{"compound": "Se₅Sn₅Te", "space_group": "No. 12", "method": "HSE06", "calculated SOC-corrected band gap [eV]": 0.00}
{"compound": "Cs8Pb7SnO12", "space_group": "P21/m", "method": "HSE06", "calculated SOC-corrected band gap [eV]": 3.09, "theoretical density [g/cm³]": 5.74, "energy above the convex hull of competing phases [meV per atom]": 9}
{"compound": "AlPu₂Rh₃", "space_group": "No. 166", "method": "r2SCAN", "calculated SOC-corrected band gap [eV]": 0.00}
{"compound": "F₁₂Fr₂RaZn₃", "space_group": "No. 166", "method": "r2SCAN", "calculated SOC-corrected band gap [eV]": 0.00}
{"compound": "Sr₁.₂₈₆Ba₀.₇₁₄In₂O₅", "space_group": "No. 46", "system": "random-alloy phase", "method": "HSE06", "calculated SOC-corrected band gap [eV]": 2.28, "calculated smallest direct band-gap energy Eg,dir [eV]": 2.28, "calculated Eg bowing factor [eV]": -0.10}
{"compound": "Pd5GaSb", "space_group": "P4/mmm", "method": "HSE06", "calculated SOC-corrected band gap [eV]": 0.00}
{"compound": "Ge₂PtSrZn", "space_group": "No. 119", "method": "r2SCAN", "calculated SOC-corrected band gap [eV]": 0.00}
{"compound": "CsF₆PdTl", "space_group": "No. 74", "method": "HSE06", "calculated SOC-corrected band gap [eV]": 0.00}
{"compound": "As₄HfPd₄Zr₂", "space_group": "No. 6", "method": "HSE06", "calculated SOC-corrected band gap [eV]": 0.00}
{"compound": "B8O", "space_group": "Cm", "method": "HSE06", "calculated SOC-corrected band gap [eV]": 3.15}
{"compound": "Hf4SbAs2P", "space_group": "P-6m2", "method": "r2SCAN", "calculated SOC-corrected band gap [eV]": 0.00}
{"compound": "GeS₃Te₂Y₆", "space_group": "No. 12", "method": "HSE06", "calculated SOC-corrected band gap [eV]": 0.00}